InAl3As2Sb2 (R3m) | PET-OMAD-S (machine-learned potential) | volume per atom: 27.2 Å³/atom